First-principles data

CaCoO2 (P4/mmm) | BLYP | volume of the conventional unit cell (4 atoms): 49.13 Å³
tetragonal NaLaO2 (I4_1/amd) | r²SCAN+rVV10 | volume of the conventional unit cell (Z = 4): 259.7 Å³
tetragonal LiCu2TaSe4 (P-42m) | SevenNet-0 (machine-learned potential) | unit cell volume (8 atoms): 205.7 Å³
YAlSi2 (P-3m1) | PBEsol | unit cell volume: 153.4 Å³ | number of atoms in the cell: 8
white P (P-1) | LDA | volume of the conventional unit cell (24 atoms): 538.9 Å³
tetragonal AuReO4 (I4_1/a) | PBEsol | unit cell volume (Z = 4): 325.5 Å³
orthorhombic Ba3ThSe7 (Imm2) | SCAN | conventional cell volume: 702.7 Å³ | number of atoms in the cell: 22 | volume per atom: 31.94 Å³
tetragonal CsAg (P4_2/nnm) | PBE | unit cell volume: 1014 Å³ | number of atoms in the cell: 16
cubic MgTe (F-43m) | r2SCAN | volume of the unit cell (Z = 4): 269.7 Å³
trigonal Rh2Au3Zn4 (P-3m1) | r2SCAN | unit-cell volume: 132.7 Å³ | number of formula units Z: 1 | volume per atom: 14.74 Å³
rhombohedral NiPd (R-3m) | PBE | cell volume (hexagonal axes): 80.06 Å³ | number of formula units Z: 3 | volume per atom: 13.34 Å³
hexagonal GaTe (P63/mmc) | PBE+D3(BJ) | cell volume: 239.3 Å³ | number of atoms in the cell: 8
half-Heusler LiInGe (F-43m) | PET-OMAD-S (machine-learned potential) | cell volume V (Z = 4): 249.0 Å³
rhombohedral Li3Al2 (R-3m) | r²SCANh | unit cell volume (hexagonal axes, 15 atoms): 242.4 Å³ | volume per atom: 16.16 Å³
tetragonal YNi2Ge2 (I4/mmm) | r2SCAN | unit cell volume (Z = 2): 159.0 Å³ | volume per atom: 15.90 Å³
trigonal Ba3FeSb2O6 (P-3m1) | CHGNet 0.3.0 (machine-learned potential) | unit cell volume (12 atoms): 227.7 Å³ | volume per atom: 18.97 Å³
monoclinic B4N3P (Cm) | MACE-MPA-0 (machine-learned potential) | unit-cell volume: 119.8 Å³ | number of formula units Z: 2
CaTiO3 (R-3) | MACE-MPA-0 (machine-learned potential) | unit-cell volume (hexagonal axes, 30 atoms): 373.1 Å³
rhombohedral MgH12TeO9 (R3) | r2SCAN | unit-cell volume (hexagonal axes): 608.3 Å³ | number of atoms in the cell: 69 | volume per atom: 8.816 Å³
B2 AuCd (Pm-3m) | r2SCAN | unit cell volume (Z = 1): 37.66 Å³
trigonal In4B4N4As3P (P3m1) | PBEsol | conventional cell volume (16 atoms): 232.1 Å³
tetragonal TiRhAl2 (P4mm) | OFR2 | volume of the conventional unit cell (4 atoms): 58.48 Å³
rhombohedral K2PbP3 (R-3m) | PBE | cell volume (hexagonal axes, Z = 3): 441.2 Å³ | volume per atom: 24.51 Å³
D022 TaAl3 (I4/mmm) | PBE | unit-cell volume: 127.6 Å³ | number of formula units Z: 2
trigonal S (P3_121) | PET-OMAD-S+D3(BJ) (machine-learned potential) (remark: doubtful: it relaxed to a cell whose proportions differ from the given one's by over 8%) | volume of the conventional unit cell: 60.90 Å³ | number of atoms in the cell: 3 | volume per atom: 20.30 Å³
cubic MgIn3O (Pm-3m) | HSE06 | unit cell volume (Z = 1): 112.3 Å³
tetragonal Ba2Ga3Al4Si (P-4m2) | MACE-MPA-0 (machine-learned potential) | unit cell volume (Z = 1): 229.4 Å³
hexagonal Hf4C2AsTe (P-6m2) | SevenNet-l3i5 (machine-learned potential) | unit cell volume (Z = 1): 134.7 Å³
MoMn3AlAs4 (Cm) | r²SCAN+rVV10 | unit-cell volume (Z = 16): 2566 Å³
La2PI2 (P-3m1) | vdW-DF3-opt2 | unit cell volume (5 atoms): 172.9 Å³
trigonal NbWSe2Te2 (P3m1) | SCAN+rVV10 | volume of the conventional unit cell (6 atoms): 142.1 Å³
BaMg2AuZn (I4mm) | PET-OMat-S (machine-learned potential) | unit-cell volume (Z = 2): 261.0 Å³ | volume per atom: 26.10 Å³